Calculated properties

With PET-OMat-S (machine-learned potential), we obtain for monoclinic C4H7BrINTe2 in Cc a volume of 18 Å3/atom.

With r²SCAN, we obtain for monoclinic ThTi2O6 in C2/c a κL along a at 300 K (BTE, r2SCAN) of 3.75 W m-1 K-1, a κL along b at 300 K (r2SCAN, phonon BTE) of 3.95 W m-1 K-1, a κph ∥ c (300 K, BTE, r2SCAN) of 5.57 W m-1 K-1, a MFP below which phonons contribute 50% of κ_lat at 300 K (r²SCAN, BTE) of 36.6 nm, a directionally averaged lattice thermal conductivity κl at 300 K for a monoisotopic composition (Peierls–Boltzmann equation, r2SCAN) of 4.24 W m-1 K-1 and a τ_4ph⁻¹/τ_tot⁻¹ for heat-carrying modes (r2SCAN-BTE, T = 300 K) of 6.3 %.

With r²SCAN, we obtain for tetragonal Sr5Ag4In in P4/mmm a L* of 73, an a* value of 1, a color parameter b* of -6 and a chroma C* of 6.

Calculations on cubic MgZnGa in F-43m with HSE yield a D(E) averaged from about 0.2 eV below to about 0.2 eV above EF of 0.291 states/eV per atom, a mean Fermi velocity ⟨vF⟩ of 11.73 10⁵ m/s, a Hill-averaged shear modulus GH of 26.20 GPa, a polycrystalline Young's modulus (Hill) of 67.34 GPa, a C11 of 78.91 GPa and a C12 of 38.85 GPa.